{"compound": "Tl3SmBi2S6", "space_group": "C2/m, #12", "method": "r²SCAN+rVV10", "remark": "4f levels left out", "energy above hull [meV/atom]": 0.0, "density [g/cm³]": 7.09, "formation energy with spin-orbit coupling [eV/atom]": -0.826}